First-principles data

Q: What does DFT-PBEsol give for wurtzite MgTe in P63mc?
A: The softest optical mode frequency at q = 0 (negative if unstable) is 36.28 cm⁻¹, the direction-averaged CLTE at room temperature is 3.142 10⁻⁶/K, the linear thermal expansivity normal to the c-axis at room temperature is 4.345 10⁻⁶/K, the linear thermal expansion coefficient parallel to the c axis at room temperature is 0.735 10⁻⁶/K, the heat-capacity-weighted average of the mode Grüneisen parameters at room temperature is 0.293 and the constant-pressure heat capacity at room temperature is 47.02 J/(mol K).

Q: What does PET-OMAD-S (machine-learned potential) give for GaBSb2 in No. 115?
A: The softest optical mode frequency at q = 0 (negative if unstable) is 80.32 cm⁻¹, the direction-averaged CLTE at room temperature is 5.365 10⁻⁶/K, the linear thermal expansivity normal to the c-axis at room temperature is 5.351 10⁻⁶/K, the linear thermal expansion coefficient parallel to the c axis at room temperature is 5.394 10⁻⁶/K, the heat-capacity-weighted average of the mode Grüneisen parameters at room temperature is 0.703 and the constant-pressure heat capacity at room temperature is 87.92 J/(mol K).

Q: What does DFT-PBEsol give for Al3PN2 in No. 119?
A: The softest optical mode frequency at q = 0 (negative if unstable) is 172.3 cm⁻¹, the direction-averaged CLTE at room temperature is 3.371 10⁻⁶/K, the heat-capacity-weighted average of the mode Grüneisen parameters at room temperature is 0.653, the constant-pressure heat capacity at room temperature is 107.10 J/(mol K) and the entropy at 298.15 K is 90.30 J/(mol K).

Q: What does DFT-PBEsol give for chalcopyrite CuInS2?
A: The softest optical mode frequency at q = 0 (negative if unstable) is 72.36 cm⁻¹, the direction-averaged CLTE at room temperature is 6.727 10⁻⁶/K, the heat-capacity-weighted average of the mode Grüneisen parameters at room temperature is 0.838, the constant-pressure heat capacity at room temperature is 91.92 J/(mol K) and the entropy at 298.15 K is 132.52 J/(mol K).